First-principles data

We ran PBE on Ba2SnRuO6 (P4/mmm) and found that its unit-cell volume (Z = 1) is 140.8 Å³.
When FeCo2Ga (Fm-3m) is calculated with PBEsol, the unit-cell volume is 178.8 Å³, the number of formula units Z is 4 and the volume per atom is 11.18 Å³.
We ran r²SCAN on orthorhombic Lu5Co6Ni5 (Imm2) and found that its unit-cell volume is 1381 Å³, its number of formula units Z is 6 and its volume per atom is 14.39 Å³.
When tetragonal BaLaAlOsSiO3 (P4/nmm) is calculated with r²SCAN, the unit-cell volume (Z = 2) is 248.6 Å³.
When orthorhombic Cd3ZnSe3Te (Pmm2) is calculated with r²SCAN, the unit-cell volume (8 atoms) is 228.8 Å³.
We ran PET-MAD-S 1.6+D3(BJ) (machine-learned potential) on orthorhombic HfSn2GeO8 (Immm) and found that its unit-cell volume is 274.8 Å³ and its number of formula units Z is 2.
When tetragonal YHfGa6 (P4/mmm) is calculated with MS2, the unit-cell volume (Z = 1) is 140.8 Å³.
When Pd (palladium) is calculated with PBEsol, the unit-cell volume (4 atoms) is 58.40 Å³ and the volume per atom is 14.60 Å³.
When orthorhombic V2C (divanadium carbide) (Pbcn) is calculated with SCAN, the unit-cell volume is 128.5 Å³, the number of atoms in the cell is 12 and the volume per atom is 10.71 Å³.
When monoclinic C6N4 (tetracyanoethylene) (P21/c) is calculated with rev-vdW-DF2, the unit-cell volume is 304.3 Å³, the number of atoms in the cell is 20 and the volume per atom is 15.21 Å³.
When Ca2RhPt3Ge4 (P-4m2) is calculated with r²SCAN, the unit-cell volume (Z = 1) is 183.7 Å³.
When trigonal Ti4Al2CN (P-3m1) is calculated with PET-OMAD-S (machine-learned potential), the unit-cell volume is 105.9 Å³ and the number of formula units Z is 1.
When Al10InGaN12 (C2/m) is calculated with SevenNet-l3i5 (machine-learned potential), the unit-cell volume (Z = 2) is 429.5 Å³.
When orthorhombic Zr2Co2Au (Immm) is calculated with EAM (force field) (remark: doubtful: it relaxed to a cell whose proportions differ from the given one's by over 8%), the unit-cell volume (10 atoms) is 171.1 Å³.
When orthorhombic NaInTe2 (Ibam) is calculated with r2SCAN+rVV10, the unit-cell volume (16 atoms) is 495.2 Å³.
We ran PET-OMat-S (machine-learned potential) on tetragonal Fe2CoPd (P4/mmm) and found that its unit-cell volume (Z = 1) is 50.71 Å³.
We ran r²SCAN on AcMg (Pm-3m) and found that its unit-cell volume (2 atoms) is 70.50 Å³.
When tetragonal HfTaN (P4/nmm) is calculated with PBEsol, the unit-cell volume (6 atoms) is 83.05 Å³ and the volume per atom is 13.84 Å³.
When tetragonal Cu2S (copper(I) sulfide) (P43212) is calculated with HSE06, the unit-cell volume is 181.3 Å³ and the number of atoms in the cell is 12.
We ran r²SCAN on tetragonal BaRhIn6 (P4/mmm) and found that its unit-cell volume is 209.3 Å³ and its number of atoms in the cell is 8.
When SnSiO4 (Cmmm) is calculated with rigid-ion Morse (force field), the unit-cell volume is 121.0 Å³, the number of formula units Z is 2 and the volume per atom is 10.08 Å³.
When monoclinic Pb6SSe5 (C2/m) is calculated with PBEsol, the unit-cell volume (24 atoms) is 671.2 Å³.
We ran PBE on orthorhombic GeSiO4 (Cmmm) and found that its unit-cell volume is 106.4 Å³ and its number of formula units Z is 2.
When Li2Hg2S3 (I-4m2) is calculated with HSE06, the unit-cell volume is 299.5 Å³ and the number of formula units Z is 2.